First-principles data

Crystal  Functional  Result
film of Al(111) on Sn(100)  r2SCAN+rVV10  interfacial work of separation 1.21 J/m2; shortest film–substrate distance 2.85 Å; contact potential difference 0.0484 eV
film of InP(110) on BaZnF₄(010)  r2SCAN+rVV10  interfacial work of separation 0.70 J/m2; shortest film–substrate distance 2.33 Å; potential step due to the interface dipole 1.09 eV